Simulation summary

Hg3AsClI2 (Pm) by r2SCAN+SOC → cell volume V 234.7 Å³, number of formula units Z 1